Simulation summary

With LDA, we obtain for NbPt2Al3 in Pmc21 a unit-cell volume (12 atoms) of 180.0 Å³.
Calculations on rock-salt YAs with r²SCAN yield a unit-cell volume (Z = 4) of 197.4 Å³.
With HSE, we obtain for Cs2SeCl6 in Fm-3m a unit-cell volume (Z = 4) of 1179 Å³.
Calculations on LiLaMgSb2 in P3m1 with r²SCAN yield a unit-cell volume of 143.8 Å³ and a number of formula units Z of 1.
With r²SCAN+rVV10, we obtain for FrCmPo2 in R-3m a unit-cell volume (hexagonal axes) of 525.2 Å³ and a number of atoms in the cell of 12.
With r²SCAN, we obtain for spinel CdGa2O4 in Fd-3m a unit-cell volume (56 atoms) of 639.0 Å³ and a volume per atom of 11.41 Å³.
With PET-MAD-S 1.6 (machine-learned potential), we obtain for Hg2Ge2P3Bi in C2 a unit-cell volume of 401.7 Å³ and a number of atoms in the cell of 16.
Calculations on TaTiMo2 in Fm-3m with r²SCAN yield a unit-cell volume (16 atoms) of 259.1 Å³ and a volume per atom of 16.19 Å³.
Calculations on CdTe with PBEsol+D3(BJ) yield a unit-cell volume of 261.2 Å³, a number of formula units Z of 4 and a volume per atom of 32.65 Å³.
Calculations on fluorite CdF2 in Fm-3m with HSEsol yield a unit-cell volume (12 atoms) of 152.8 Å³.
Calculations on CsZrTiNbO7 in P-1 with r²SCANh yield a unit-cell volume (44 atoms) of 731.7 Å³.
With r²SCAN+rVV10, we obtain for CaWP2 in P6_3/mmc a unit-cell volume (8 atoms) of 143.8 Å³.
Calculations on Zn4InPbSi2As8 in Amm2 with r²SCAN yield a unit-cell volume (32 atoms) of 752.0 Å³ and a volume per atom of 23.50 Å³.
With AM05, we obtain for double perovskite La2MgTiO6 a unit-cell volume (20 atoms) of 242.0 Å³.
Calculations on rock-salt SrSe in Fm-3m with r²SCAN+D3(BJ) yield a unit-cell volume of 243.1 Å³ and a number of atoms in the cell of 8.
With r²SCAN, we obtain for Nb2HgZn2Al2Si2 in Cmcm a unit-cell volume (72 atoms) of 1167 Å³ and a volume per atom of 16.21 Å³.